Simulation summary

We ran r2SCAN on Sn2RhNi (Pnnm) and found that its single-crystal elastic constant C44 is 27.8 GPa, its single-crystal elastic constant C55 is 83.5 GPa and its single-crystal elastic constant C66 is 85.7 GPa.

We ran r2SCAN on Sc6As2TeSe3 (C2/m) and found that its per-atom electron population of the occupied Te(5s) states is 1.7, its DOS-weighted average of E − E_F over occupied Te 5s states is -12.84 eV, its per-atom electron population of the occupied Te(5p) states is 4.7, its DOS-weighted average of E − E_F over occupied Te 5p states is -4.39 eV, its per-atom electron population of the occupied Se(4p) states is 4.8 and its DOS-weighted average of E − E_F over occupied Se 4p states is -5.00 eV.

When AlMnIr2 (P4/mmm) is calculated with PET-OMat-S (machine-learned potential), the formation energy is -0.57 eV per atom.

When the (100) facet of GaCu2Ca2 (Immm) (slab thickness = 6.3 Å) is calculated with r2SCAN (remark: doubtful), the average DOS within approximately ±0.2 eV of the Fermi level is 0.552 states/eV per atom.

We ran r2SCAN on the (100) facet of ZnPd3Sc4 (P4/mmm) (terminated by a half-occupied layer of Sc over Pd3Zn) and found that its averaged surface energy E_surf is 1.77 J m-2 and its mean tensile surface stress averaged over in-plane directions is 0.8 N/m.

When C2H6AlCl3Te (Pbcm) is calculated with r2SCAN, the E_g (r2SCAN, no SOC) is 4.27 eV.

We ran r2SCAN on ZnAu4Ca2Ge3 (P-4m2) and found that its unsigned quadrupole coupling constant (QCC) of Zn is 1.78 MHz and its maximum zinc nuclear quadrupole resonance (NQR) frequency is 0.535 MHz.

We ran PBEsol on OsCa2O6 (P-3) (remark: doubtful) and found that its total (electronic + ionic) dielectric constant is 33.4.

When SrMg2Ga2N4 (P4/m) is calculated with r2SCAN, the mean atomic volume is 12.8 Å3/atom.

In experiments on unstrained SiO2 (quartz, P3121), the refractive index is 1.553 (at 589.3 nm, 293 K). In experiments on unstrained SiO2 (α-quartz, P3121), the exciton binding energy is 0.6 eV (single crystal, approximate, absorption edge minus first exciton peak). When beta-cristobalite silica (I-42d) (+1.5% biaxial strain parallel to (110)) is calculated with G0W0+BSE, the binding energy E_bind of the lowest momentum-direct exciton is 1.403 eV and the refractive index at 589 nm including excitonic effects is 1.493.

We ran r2SCAN on In2RuLi (Fm-3m) and found that its density of electronic states at ε_F is 0.49 per eV per atom.

We ran r2SCAN on ErZnAsO (P4/nmm) (at 600 K) and found that its single-grain lattice thermal conductivity κ_l (a axis, 100 nm grain) is 3.0 W/m-K, its κ_L along b in a single 100 nm grain is 3.0 W/m-K and its intragranular κ_lat along the c axis (grain size 100 nm) is 0.83 W/m-K.

We ran r2SCAN+rVV10 on Cs2AgP (Cmcm) and found that its NN Ag–P separation is 2.44 Å and its NN Cs–P separation is 3.66 Å.

We ran r2SCAN+rVV10 and r2SCAN on LaCaAsTe (R3m) (remark: signs depend on the cell's orientation) and found that its piezoelectric tensor component e15 is -0.13 C m⁻², its piezoelectric tensor component e22 is 0.10 C m⁻², its piezoelectric tensor component e31 is -0.07 C m⁻² and its piezoelectric tensor component e33 is 0.10 C m⁻².

When SrCuMnTe3 (Cmcm) is calculated with r2SCAN+rVV10, the theoretical energy band gap is 0.00 eV.

We ran r2SCAN+U on Rb2InNpBr6 (P21/c) and found that its theoretical E_g (direct) is 2.62 eV and its theoretical E_g (with SOC) is 2.55 eV.